First-principles data

According to r²SCAN, NaCrP2S6 (Fdd2) has a unit-cell volume (80 atoms) of 1888 Å³ and a volume per atom of 23.60 Å³. At the r2SCAN+rVV10 level, RbCuInBr6 (rubidium copper indium bromide) (P1) shows a cell volume V (9 atoms) of 290.8 Å³ and a volume per atom of 32.31 Å³. At the HSE level, LuY2O4Br (Cmcm) shows a unit cell volume (32 atoms) of 540.2 Å³ and a volume per atom of 16.88 Å³. At the HSE06+D3 level, CsNaLiCuTe2 (P-4m2) shows a unit cell volume of 308.4 Å³ and a number of formula units Z of 2. At the vdW-DF3-opt2 level, ThTa2O4N2 (C2/m) shows a cell volume (Z = 2) of 247.3 Å³. According to PW91, LuIn3 (Pm-3m) has a cell volume V of 98.11 Å³ and a number of atoms in the cell of 4. At the PBE0 level, CsAg2I3 (Pnma) shows a unit cell volume (24 atoms) of 1030 Å³. At the r2SCAN+U+rVV10 level, V2(BF4)F6 (P1) shows a cell volume (13 atoms) of 173.3 Å³. At the SevenNet-l3i5 (machine-learned potential) level, La5AlO9 (lanthanum aluminum oxide) (P3m1) shows a unit cell volume (Z = 1) of 232.1 Å³. According to PET-OMat-S (machine-learned potential), Si4C3Ge (P-4m2) has a unit cell volume of 100.6 Å³ and a number of formula units Z of 1. According to r²SCAN, intermetallic Sr3PtAg (Cmmm) has a conventional cell volume (20 atoms) of 711.4 Å³ and a volume per atom of 35.57 Å³. According to B3LYP, GeO2 (C2/c) has a unit cell volume of 658.6 Å³ and a number of formula units Z of 16.